Calculations on TaAu3 (Pmmn, orthorhombic) with vdW-DF2 yield a unit cell volume of 156.1 Å³, a number of atoms in the cell of 8 and a volume per atom of 19.51 Å³. With r2SCAN, we obtain for Ag2F5 (P-1) a unit cell volume (Z = 4) of 390.3 Å³. Calculations on FeTi2Te3Se (Cm, monoclinic) with vdW-DF-C09 yield a volume of the unit cell (Z = 2) of 305.9 Å³ and a volume per atom of 21.85 Å³. Calculations on Sn2TiS3Se3 (P3m1) with r²SCAN+rVV10 yield a cell volume V of 211.1 Å³ and a number of formula units Z of 1. With HSE06, we obtain for Ti2GeO6 (P42/mnm, tetragonal) a cell volume of 179.6 Å³ and a number of formula units Z of 2. Calculations on cadmium metastannate (CdSnO3) (R3c, rhombohedral) with HSE06 yield a conventional cell volume (hexagonal axes, 30 atoms) of 370.3 Å³ and a volume per atom of 12.34 Å³. Calculations on NbMoN2 (R-3m, rhombohedral) with r2SCAN yield a conventional cell volume (hexagonal axes) of 125.3 Å³, a number of atoms in the cell of 12 and a volume per atom of 10.44 Å³. Calculations on In4Te5S (Cm) with PBEsol yield a volume of the conventional unit cell of 678.2 Å³ and a number of atoms in the cell of 20.